Computed values

r2SCAN with independent particles and HSE06's gap run on ZrBa4O6 in R-3c finished: V_d = 32.8, polarization anisotropy of the absorption onset = 0.01 eV, independent-particle electronic dielectric constant = 3.88, photovoltaic efficiency limit for an absorber thickness of 500 nm = 0.0 %, α(589 nm) = 0.00 per μm